Computed values

At the r²SCAN shifted to the HSE06 gap level, tetragonal Rb2CuPdF6 (rubidium copper palladium fluoride) in I4/mmm shows a direct absorption onset at α = 1 μm⁻¹ of 3.48 eV, a computed onset energy in excess of the band gap E_g of 0.26 eV, a direct absorption onset at α = 10 μm⁻¹ of 3.58 eV, an α at 589 nm (direct transitions only) of 0.00 per μm and an ideal PCE at 0.5 μm absorber thickness (direct transitions only) of 1.2 %.